First-principles data

Compound & Symmetry & Functional & Result \\
\hline
Li3NbS4 & P-43m & PBEsol & unit cell volume (Z = 1) 217.9 Å³ \\
SbF3 & Pmmn & HSE06+D3 & unit cell volume (8 atoms) 135.7 Å³ \\